crystal  method  remark  phonon contribution to the entropy at room temperature [k_B per atom]  zero-point vibrational energy (ZPVE) [meV atom⁻¹]
a-In0.46Sn0.31Si0.17Ge0.06O1.77  r²SCAN+rVV10  a learned potential made the glass  2.38  72.2
amorphous N40Si35H25 at 2.062 g/cm³  r²SCAN+rVV10  a learned potential made the glass  1.199  141